Calculated properties

tetragonal HfCo4As2 in P4_2/mnm, #136
functional: PBEsol+DMFT
electronic heat capacity coefficient γ: 37.163 mJ/(mol K²)

β-TiCu4, (001) face, 12.8 Å film
functional: PBEsol+DMFT
electronic heat capacity coefficient γ: 10.330 mJ/(mol K²)

hexagonal Mo2Ir3Co3 in P-6m2, #187
functional: PBEsol+DMFT
electronic heat capacity coefficient γ: 29.376 mJ/(mol K²)

rhombohedral Ti3Te2Se in R32, #155
functional: PBEsol+DMFT
electronic heat capacity coefficient γ: 3.174 mJ/(mol K²)